First-principles data

| compound | space group | case | functional | longest Mo bond length in the first coordination shell [Å] | mean transverse normal strain [%] |
|---|---|---|---|---|---|
| monoclinic Mo$_2$O$_8$Zr | C2/c | -2% [100] uniaxial strain | DFT-r2SCAN | 2.032 | 1.074 |